Calculated properties

Compound  Symmetry  Functional  Remark  Result
tetragonal cesium cobalt oxide (CsCo$_{2}$O$_{4}$)  No. 139  r²SCAN+U  -  total spin moment 0.00 μB per formula unit
hexagonal Fe$_{2}$Se$_{3}$O$_{9}$  No. 176  AM05  in its own antiferromagnetic order  total magnetic moment 0.00 μB per formula unit